{"compound": "Cs2Sb2Sn", "space_group": "Ibam, #72", "method": "PBEsol", "hole effective mass m_h* harmonically averaged over directions [m_0]": 0.702, "polycrystalline shear modulus in the Voigt-Reuss-Hill approximation [GPa]": 4.71, "E_Hill [GPa]": 12.71, "Poisson's ratio ν_H in the Hill approximation": 0.348, "polycrystalline longitudinal elastic wave velocity v_l [km s⁻¹]": 2.109, "shear sound speed (polycrystalline) [km s⁻¹]": 1.017}